DFT results

1. perovskite potassium magnesium fluoride (Pm-3m, cubic): PBE conventional cell volume (5 atoms) 68.11 Å³
2. HfRb2Te3 (Cmc21, orthorhombic): PBE conventional cell volume 1052 Å³, number of formula units Z 4
3. Cu24Ti3IrMo4Se32 (Cm): r2SCAN conventional cell volume (Z = 2) 2840 Å³
4. PtFe2 (Cmmm, orthorhombic): r2SCAN conventional cell volume 161.3 Å³, number of atoms in the cell 12
5. GaPa (Cmcm, orthorhombic): r2SCAN conventional cell volume 181.6 Å³, number of formula units Z 4
6. RuIr3 (Cmmm): rev-vdW-DF2 conventional cell volume 113.1 Å³, number of formula units Z 2
7. W4TiTa3 (P4/mmm, tetragonal): LDA conventional cell volume (8 atoms) 128.0 Å³
8. CsNa2S3 (Amm2, orthorhombic): PET-MAD-S 1.6 (machine-learned potential) conventional cell volume 711.6 Å³, number of formula units Z 4